DFT results

With r²SCAN+rVV10, we obtain for KMgIrCl6 (P-31c) (at 300 K) a 3rd-order/2nd-order force ratio in percent for thermal displacements with classical statistics of 19, a 4ph percentage of the scattering rate of heat-carrying modes of 12 and a coherences' conductivity κC as a percentage of total lattice thermal conductivity of 15.